Within revTPSS, trigonal ScPd2Ga2 (P-3m1, no. 164) is found to have a DOS within ~0.2 eV of EF of 0.322 states/eV per atom. Within r²SCAN, MgCuAgHfTe4 (I-4) (remark: doubtful) is found to have an average electron effective mass of 0.47 m₀. Within r2SCAN+rVV10 with HSE06 band edges, a Tb substitutional on Au in Au₃K₃Sb₂ (R3̄m, no. 166) (remark: 4f levels left out) is found to have a charge-state transition level (2+/+) referenced to the VBM of 0.53 eV, a charge-state transition level (2+/+) under the CBM of 0.86 eV, a charge-state transition level (+/0) referenced to the VBM of 1.17 eV and a donor ionization energy (+/0) of 0.22 eV. Within r²SCAN, CoNi2Pt (I-4m2) is found to have a Vzz(Co) of -2.92 ×10²¹ V/m², a quadrupole asymmetry parameter for cobalt of 0.00, a magnitude of the Co quadrupole coupling constant of 29.7 MHz and a highest-frequency Co NQR line of 6.36 MHz. orthorhombic Na3VO2S2 (Pbca, no. 61) was studied in r²SCAN, where its ΔHf equals -1.8 eV atom⁻¹. Al2O3-doped HfO2 glass (15.6 mol% Al2O3) was studied in r2SCAN+rVV10 (remark: a learned potential made the glass), where its density d equals 8.13 g/cm^3. Within PET-OMat-S (machine-learned potential), tetragonal LaCuGe3 (I4mm, no. 107) is found to have a lowest Γ-point phonon frequency excluding acoustic modes (imaginary reported as negative) of 75.19 cm^-1. In experiments on FeNi3 (Cu3Au (L1_2) type, ordered, Pm-3m), the saturation magnetisation is 1.265 T (298 K). tetragonal FeNi3 (P4/mmm, no. 123) was studied in r2SCAN with spin–orbit coupling, where its total spin magnetisation (μ₀M_spin) equals 1.37 T. Within r²SCAN, tetragonal Ni4Ir (I4/m, no. 87) is found to have a phonon contribution to the Helmholtz free energy (T = 50 K) of 35 meV atom⁻¹, a phonon contribution to the Helmholtz free energy (T = 100 K) of 33 meV atom⁻¹, a phonon contribution to the Helmholtz free energy (T = 200 K) of 17 meV atom⁻¹, a phonon contribution to the Helmholtz free energy (T = 298 K) of -8 meV atom⁻¹, a phonon contribution to the Helmholtz free energy (T = 600 K) of -129 meV atom⁻¹ and a phonon contribution to the Helmholtz free energy (T = 1000 K) of -349 meV atom⁻¹. hexagonal Zr5CuPb3 (P63/mcm, no. 193) was studied in the Boltzmann equation for a metal (r2SCAN, scaled by Ziman's formula, with PBEsol's spin-orbit correction), where its phonon-limited resistivity at 77 K from the Ziman formula (r2SCAN, including any spin-orbit correction) equals 18.14 μΩ-cm. P (Pm-3m) (at 10 GPa) was studied in r2SCAN+D3(BJ), where its DOS within ~0.2 eV of EF equals 0.271 states/eV per atom and its Fermi velocity averaged over the Fermi surface equals 17.01 10⁵ m/s. Within r2SCAN with spin–orbit coupling, free carriers (electrons) in rhombohedral ordered In0.5Ga0.5F3 (R-3, no. 148) is found to have a Seebeck coefficient (1e+18 cm⁻³ doping, 300 K) of -408 μV K⁻¹, a Seebeck coefficient (1e+19 cm⁻³ doping, 300 K) of -216 μV K⁻¹ and a Seebeck coefficient (1e+20 cm⁻³ doping, 300 K) of -70 μV K⁻¹. Within LDA, Ru2CoAl3 (P4/mmm) (remark: without LO-TO splitting) is found to have a top zone-centre optical mode of 398 cm^-1. Within r²SCAN, 6H-perovskite Ba3LaIr2O9 is found to have a ΔHf of -2.3 eV atom⁻¹. Within r2SCAN with HSE06 band edges, interstitial H in ZnGa4As4S (R3m) is found to have a charge-state transition level (+/−) referenced to the VBM of 0.70 eV and a charge-state transition level (+/−) under the CBM of 0.72 eV. Within r²SCAN, ErAgW2O8 (C2/m) (at 300 K) is found to have a percentage ratio of third-order to harmonic forces under classical thermal sampling of 14, a 100 × τ_4ph⁻¹/τ_total⁻¹ for heat-carrying modes of 13 and a percentage of κ_lat carried by phonon coherences of 23. Within r²SCAN, Ti4CoC2 (Cmcm) is found to have a ΔHf of -0.7 eV atom⁻¹. BaSrAgGe3 (Fmmm) was studied in r²SCAN, where its solar-weighted absorptance of an optically thick sample equals 56 %, its luminous transmittance of a 10 nm thick film equals 28 %, its energy width ΔE of the hyperbolic window equals 0.00 eV and its mean ε2 over 800–2500 nm (interband only, no Drude term) equals 16. Within r²SCAN, hexagonal Y2Zn6Ge3 (P-62m, no. 189) is found to have a plasma frequency of 2.20 eV, an rms electron group velocity at EF of 4.64 ×10⁵ m/s, an interconnect figure of merit ρλ of 49.6 ×10⁻¹⁶ Ω m², a lowest free-carrier plasma energy of 2.01 eV, a maximum Drude plasma frequency of 2.54 eV and a resistivity–mean free path product along the best axis of 38.4 ×10⁻¹⁶ Ω m². tetragonal CaRu2SiP (I4mm, no. 107) was studied in r²SCAN, where its calcium 3d density of states at the Fermi energy per eV per calcium atom equals 0.42, its ruthenium 4d density of states at the Fermi energy per eV per ruthenium atom equals 0.69, its silicon 3p density of states at the Fermi energy per eV per silicon atom equals 0.22 and its phosphorus 3p density of states at the Fermi energy per eV per phosphorus atom equals 0.22. orthorhombic Cs2ScReB2O9 (C2221, no. 20) was studied in r²SCAN, where its ΔHf equals -2.5 eV atom⁻¹. triclinic C12H9NO3 (P-1, no. 2) was studied in r2SCAN+rVV10, where its E_above_hull equals 474 meV atom⁻¹, its cohesive energy equals 5.05 eV atom⁻¹ and its ρ_calc equals 1.46 g/cm^3. Within PBEsol, orthorhombic Y2TiNiCu2Al3 (Amm2, no. 38) is found to have a ΔHf of -0.4 eV atom⁻¹. orthorhombic Li2SiSe3 (Cmc21, no. 36) was studied in r2SCAN+D4, where its static dielectric constant equals 7.